r²SCAN gives cubic Fe2CoGe (F-43m, cubic) a unit-cell volume of 184.0 Å³ and a number of formula units Z of 4.
r2SCAN+rVV10 gives monoclinic Ba4PtSeBr2 (P2/m, monoclinic) a unit-cell volume (Z = 1) of 291.8 Å³.
PET-OMat-S (machine-learned potential) predicts that FePd2Ni6 (C2/m) has a unit-cell volume of 215.4 Å³ and a number of formula units Z of 2.
vdW-DF2 predicts that MgCoGe (P4/nmm) has a unit-cell volume (Z = 2) of 99.47 Å³ and a volume per atom of 16.58 Å³.
r²SCAN predicts that monoclinic NbW2Mo4 (C2/m, monoclinic) has a unit-cell volume (Z = 2) of 224.7 Å³ and a volume per atom of 16.05 Å³.
MACE-MPA-0 (machine-learned potential) predicts that La2FeSn (Pnma) (remark: doubtful: it relaxed to a cell whose proportions differ from the given one's by over 8%) has a unit-cell volume of 455.6 Å³ and a number of atoms in the cell of 16.
PBE+D3 predicts that rock-salt LaSe (Fm-3m) has a unit-cell volume of 223.6 Å³ and a number of atoms in the cell of 8.
r²SCAN predicts that orthorhombic YInS3 (Pnma, orthorhombic) has a unit-cell volume of 421.4 Å³, a number of formula units Z of 4 and a volume per atom of 21.07 Å³.
GGA-PBEsol gives MnPtGe (P-6m2) a unit-cell volume (Z = 1) of 43.96 Å³.
r²SCAN gives Ti6N (P-31m) a unit-cell volume of 107.7 Å³ and a number of atoms in the cell of 7.
r²SCAN predicts that monoclinic Pb2CN2BrCl (Cm, monoclinic) has a unit-cell volume (14 atoms) of 316.4 Å³.
r2SCAN+rVV10 gives trigonal Bi2Ni2S5 (P-3, trigonal) a unit-cell volume of 1361 Å³, a number of formula units Z of 7 and a volume per atom of 21.60 Å³.
r²SCAN predicts that monoclinic SrLaCuGaO5 (Cm, monoclinic) has a unit-cell volume (36 atoms) of 487.4 Å³.
r²SCAN predicts that hexagonal Ba3La2Sb3 (P63/mcm, hexagonal) has a unit-cell volume of 614.9 Å³ and a number of formula units Z of 2.
r²SCAN gives rhombohedral B2Al3P4As (R3m, rhombohedral) a unit-cell volume (hexagonal axes, 30 atoms) of 523.1 Å³.
revTPSS predicts that trigonal TiBr2 (P-3m1, trigonal) (remark: it relaxed far from the starting structure) has a unit-cell volume of 97.92 Å³, a number of formula units Z of 1 and a volume per atom of 32.64 Å³.
r²SCAN gives MnFeNi2 (R3m) (remark: doubtful) a unit-cell volume (hexagonal axes) of 141.4 Å³ and a number of atoms in the cell of 12.
GGA-PBEsol predicts that RbAuF4 (P4/mmm) has a unit-cell volume of 115.0 Å³, a number of atoms in the cell of 6 and a volume per atom of 19.16 Å³.
HSE predicts that orthorhombic BaAu2ZnIn (F222, orthorhombic) has a unit-cell volume (20 atoms) of 502.0 Å³ and a volume per atom of 25.10 Å³.
GGA-PBEsol predicts that Mg3RhCu2 (P-3m1) has a unit-cell volume (6 atoms) of 89.24 Å³.
PBE+D3(BJ) gives monoclinic HfTiN2BrCl (Pm, monoclinic) a unit-cell volume of 225.5 Å³ and a number of formula units Z of 2.
r²SCAN gives orthorhombic RuCrAs2 (Pmc21, orthorhombic) (remark: doubtful) a unit-cell volume (Z = 2) of 125.6 Å³ and a volume per atom of 15.70 Å³.
r²SCAN gives orthorhombic Ag2Sn (Cmcm, orthorhombic) a unit-cell volume of 241.5 Å³ and a number of atoms in the cell of 12.
GGA-PBEsol gives triclinic ordered AgInSe0.75S1.25 (P1, triclinic) a unit-cell volume (16 atoms) of 401.1 Å³.
r2SCAN+rVV10 gives InSiI5 (Cmme) a unit-cell volume (Z = 4) of 1289 Å³ and a volume per atom of 46.05 Å³.
SevenNet-0 (machine-learned potential) predicts that CoAl4 (I4/m) has a unit-cell volume (Z = 2) of 141.3 Å³.
r2SCAN+rVV10 gives LiDyS2 (R-3m) a unit-cell volume (hexagonal axes) of 485.0 Å³ and a number of atoms in the cell of 24.
r²SCAN gives monoclinic La4Ru3 (C2/m, monoclinic) a unit-cell volume (28 atoms) of 691.6 Å³.
r2SCAN+SOC gives orthorhombic Mg3RhGa2 (Immm, orthorhombic) a unit-cell volume of 214.2 Å³ and a number of atoms in the cell of 12.
GGA-PBEsol predicts that CsH (R3m) has a unit-cell volume (hexagonal axes) of 361.4 Å³ and a number of formula units Z of 6.
r²SCAN gives RbSmGaH7 (P-1) a unit-cell volume (Z = 8) of 1186 Å³.
MACE-MPA-0 (machine-learned potential) gives hexagonal Gd2O3 (P6/mmm, hexagonal) a unit-cell volume (Z = 1) of 99.37 Å³ and a volume per atom of 19.87 Å³.